Computed values

1. AlGaAsSb [No. 25], +2% uniaxial strain along [100]: GGA-PBE E<sub>strain</sub> 2.807 meV per atom, stress along the uniaxial loading direction (positive for tension) 1.710 GPa
2. Hf<sub>2</sub>SrBaO<sub>6</sub> [No. 121], +2% biaxial strain in the (110) plane, other dimensions held: GGA-PBE E<sub>strain</sub> 12.82 meV per atom, mean in-plane normal stress in the tension-positive convention 6.957 GPa
3. HfSiC<sub>2</sub> [No. 156], +1% uniaxial strain along [1-100]: PET-OMat-S (machine-learned potential) E<sub>strain</sub> 0.669 meV per atom, stress along the uniaxial loading direction (positive for tension) 1.731 GPa
4. Al<sub>4</sub>Ni<sub>3</sub>Pt [No. 123], +2.4% biaxial strain in the (001) plane, other dimensions held: GGA-PBEsol (remark: doubtful: it includes the strain energy of another functional's geometry) E<sub>strain</sub> 33.40 meV per atom
5. face-centered cubic elemental silver, +3% shear strain between [001] and [110]: GGA-PBEsol (remark: doubtful) E<sub>strain</sub> 1.192 meV per atom
6. ZnO [F-43m], +1% biaxial strain in the (111) plane: Tersoff (force field) E<sub>strain</sub> 1.620 meV per atom, mean in-plane normal stress in the tension-positive convention 2.205 GPa
7. rock-salt magnesium selenide, -1.5% uniaxial strain along [110]: PET-MAD-S 1.6 (machine-learned potential) E<sub>strain</sub> 1.783 meV per atom, stress along the uniaxial loading direction (positive for tension) -1.829 GPa
8. CuAu-ordered Ga<sub>2</sub>PAs [No. 115], +2.25% biaxial strain in the (001) plane, other dimensions held: GFN1-xTB (tight binding) E<sub>strain</sub> 9.647 meV per atom, mean in-plane normal stress in the tension-positive convention 2.832 GPa
9. potassium tantalum oxide [No. 221], -2.4% biaxial strain in the (001) plane: PET-OMat-S (machine-learned potential) E<sub>strain</sub> 23.26 meV per atom, mean in-plane normal stress in the tension-positive convention -12.64 GPa
10. V<sub>4</sub>ZrN<sub>5</sub> [No. 71], +1.2% uniaxial strain along [100]: GGA-PBEsol (remark: doubtful) E<sub>strain</sub> 1.616 meV per atom
11. antifluorite dimagnesium stannide [No. 225], +1.5% biaxial strain in the (001) plane: PET-MAD-S 1.6 (machine-learned potential) E<sub>strain</sub> 3.311 meV per atom, mean in-plane normal stress in the tension-positive convention 1.335 GPa
12. ZnMg<sub>3</sub>O<sub>4</sub> [No. 139], +3.6% biaxial strain in the (001) plane, other dimensions held: PET-OMAD-S+D3(BJ) (machine-learned potential) E<sub>strain</sub> 27.49 meV per atom, mean in-plane normal stress in the tension-positive convention 11.65 GPa
13. beta-carborundum, +1.8% shear strain between [001] and [110]: Vashishta (force field) E<sub>strain</sub> 1.432 meV per atom, shear component of the stress tensor 2.462 GPa
14. rock-salt silver(I) chloride [No. 225], +1.6% uniaxial strain along [001], other dimensions held: GFN1-xTB (tight binding) E<sub>strain</sub> 1.715 meV per atom, stress along the uniaxial loading direction (positive for tension) 1.525 GPa
15. copper zinc tin selenide [No. 121], -1% uniaxial strain along [001]: PET-OMat-S (machine-learned potential) E<sub>strain</sub> 0.293 meV per atom, stress along the uniaxial loading direction (positive for tension) -0.389 GPa
16. zinc-blende boron monophosphide, +2% uniaxial strain along [111], other dimensions held: LDA E<sub>strain</sub> 5.831 meV per atom, stress along the uniaxial loading direction (positive for tension) 8.211 GPa